[r²SCAN] monoclinic Y2V3Ni in #5: formation energy per atom = 0.09 eV atom⁻¹
[SOGGA] monoclinic ordered In0.75Al0.25As0.75Sb0.25 in #6: compression modulus = 56 GPa
[PBE0] alpha-calcium difluoride, sodium–fluorine defect pair (Na_{Ca}–F_{i}): binding energy for (Na_{Ca}-F_{i})[0] formed from Na_{Ca}[0] + F_{i}[0] (> 0 is attractive) = 0.49 eV, binding energy for (Na_{Ca}-F_{i})[−] formed from Na_{Ca}[−] + F_{i}[0] (> 0 is attractive) = 0.22 eV, binding energy for (Na_{Ca}-F_{i})[2−] formed from Na_{Ca}[−] + F_{i}[−] (> 0 is attractive) = -0.38 eV
[r2SCAN+U shifted to the HSE06 gap] orthorhombic K3MoO4 in #31: computed excess of the optical onset over the energy gap = 0.68 eV, photon energy hν at the 10 per micron onset of direct absorption = 5.26 eV, α_dir(589 nm) = 0.54 per μm, photovoltaic efficiency limit of a 0.5 μm film from direct optical transitions = 11.0 %
[r2SCAN+rVV10 with HSE06 band edges] Cr(110)/SrO(001): n-type Schottky barrier height = 1.93 eV
[r²SCAN] rhombohedral RhPt8Ga6 in #148: unscreened intraband plasma energy = 5.01 eV, lowest bare plasma energy over all polarisations = 4.88 eV, lowest plasmon energy = 20.18 eV, plasmonic figure of merit −ε′/ε″ at 633 nm = 0.27, solar absorptivity of the opaque material = 38 %, visible transmittance T_vis at a film thickness of 10 nm = 26 %
[r²SCAN] hexagonal Ru7B3 in #186: R(450 nm) = 57 %, R(550 nm) = 66 %, R(633 nm) = 72 %, R(650 nm) = 73 %
[r2SCAN with HSE06 band edges] orthorhombic Ir2S3 (diiridium trisulfide) in #60, lithium at an interstitial site, Δμ at the growth limit of lowest defect ΔHf: formation energy for EF in the middle of the band gap = 2.09 eV
[r2SCAN+rVV10] Rb4BiF in Cmcm: EFG Vzz (Bi) = -11.6 ×10²¹ V/m², (Vxx − Vyy)/Vzz at the Bi site = 0.40, absolute value of the nuclear quadrupole coupling constant of bismuth = 118 MHz, Bi NQR frequency ν_NQR (highest line) = 19.5 MHz, EFG Vzz (F) = 1.43 ×10²¹ V/m², (Vxx − Vyy)/Vzz at the F site = 0.28
[r²SCAN] Al2SiO4F2 in Pnma: Al-projected mean phonon frequency = 447 cm^-1, Si-projected mean phonon frequency = 598 cm^-1, O-projected mean phonon frequency = 561 cm^-1, F-projected mean phonon frequency = 378 cm^-1
[r2SCAN+rVV10] monoclinic C11H10O3 in #4: valence-band separation Ev1 − Ev2 = 0.21 eV
[r²SCAN] trigonal BaTiRuO6 (0001) in #149, terminated by a half layer of Ba, with 3 O beneath, from the bulk band edges: CBM depth below vacuum = 3.31 eV
[r²SCAN] orthorhombic RhPtB in #31: elastic constant C44 = 73.9 GPa, elastic constant C55 = 48.3 GPa, elastic constant C66 = 119 GPa
[PET-OMat-S+D3(BJ) (machine-learned potential)] cubic Sr2LuPO6 in #225, R-3 symmetry prior to optimization: volume per atom = 11.7 Å³ per atom
[r2SCAN+rVV10] tetragonal Ba3SiO5(001) with a tetragonal CaWO4(001) overlayer: W_sep = 0.85 J/m2, shortest interatomic distance across the interface = 1.87 angstrom, interfacial dipole = 2.86 eV
[r2SCAN+U] monoclinic MnBO3 in #15: shear modulus G = 76 GPa, Young's modulus E = 196 GPa
[r2SCAN+rVV10] monoclinic CrV2Te6 in #12: N(EF) including spin-orbit coupling = 0.47 per eV per atom
[r²SCAN] orthorhombic TiWB in #69: mean Bader basin volume V_Bader of Ti = 9.4 Å^3, mean Bader basin volume V_Bader of W = 16.5 Å^3, mean Bader basin volume V_Bader of B = 10.7 Å^3
[r²SCAN] Ce2AlGe6 in C2/m: volume per atom = 21.4 Å³ per atom
[r²SCAN] orthorhombic ScRuB2 in #62: shear modulus G = 126 GPa, Young's modulus E = 318 GPa
[r²SCAN] orthorhombic KSiF5 in #44: mean Bader basin volume V_Bader of K = 20.4 Å^3, mean Bader basin volume V_Bader of Si = 2.5 Å^3, mean Bader basin volume V_Bader of F = 16.5 Å^3
[r2SCAN+rVV10] tetragonal SrCoP in #129 (remark: metallic, and in good metals electrons carry most of the heat): Pugh's ratio B/G = 1.43, longitudinal acoustic velocity = 4.28 km/s, shear-wave speed cs = 2.58 km/s, Debye sound velocity vD = 2.85 km/s, θ_Debye = 304 K, κph,min = 0.68 W/(m K)
[r2SCAN+U] orthorhombic CuNiAuO4 in #74: elastic constant C44 = 61.8 GPa, elastic constant C55 = 44.3 GPa, elastic constant C66 = 33.8 GPa
[r2SCAN with HSE06 band edges] monoclinic Ag4P2S7 in #15, chlorine dopant on a sulfur site, Wyckoff position 8f (0.0, 0.37, 0.6): zero-phonon line for electron capture in charge state 0 = 1.53 eV, dFC (electron capture, initial charge state 0) = 0.93 eV, ⟨ħω⟩ (e⁻ capture, initial q = 0) = 29 meV, lower bound on the Huang–Rhys factor S for electron capture in charge state 0 = 32.4, classical energy barrier to non-radiative electron capture by the defect in charge state 0 = 0.10 eV, vertical emission energy for radiative electron capture by the 0 state = 0.60 eV
[r²SCAN] V6Mo5Pd in Immm: elastic constant C44 = 64.0 GPa, elastic constant C55 = 138 GPa, elastic constant C66 = 71.9 GPa
[r²SCAN] sodalite-type Cd4Al6O12Te: volume per atom = 15.7 Å³ per atom
[r²SCAN] trigonal MgTi2N (0001) in #164 (remark: on (0001), next to Mg): dissociative chemisorption energy of H2O with fragments on neighbouring sites at the r²SCAN level = -2.55 eV
[r2SCAN+D3(BJ)] trigonal ordered Hf0.2Zr0.8S0.6Se1.4 in #156: formation energy per atom = -1.66 eV atom⁻¹
[r2SCAN with HSE06 band edges] tetragonal Cu3AsS4, copper self-interstitial, Δμ at the growth limit of lowest defect ΔHf (remark: further charges may be stable): formation energy for EF in the middle of the band gap = 1.61 eV
[r²SCAN] Ru2AlB2 in I4/mmm: interband part of Im ε(ω) at a photon energy of 0.5 eV = 8.6, interband part of Im ε(ω) at a photon energy of 0.75 eV = 13, interband part of Im ε(ω) at a photon energy of 1 eV = 8.6, interband part of Im ε(ω) at a photon energy of 1.25 eV = 7.5, interband part of Im ε(ω) at a photon energy of 1.5 eV = 5.5, interband part of Im ε(ω) at a photon energy of 2 eV = 6.2
[r2SCAN+rVV10] monoclinic Sr5SnTe6 in #12: energy above the hull (EAH) = 24 meV per atom, cohesive energy Ec = 4.07 eV atom⁻¹, ρ = 5.04 g cm⁻³, formation energy per atom including spin-orbit coupling = -1.714 eV atom⁻¹
[HSE] hexagonal Sr5(AsO4)3F in #176: computed smallest valence-to-conduction band separation at the same k-point = 6.13 eV, computed band-gap energy (incl. SOC) = 6.10 eV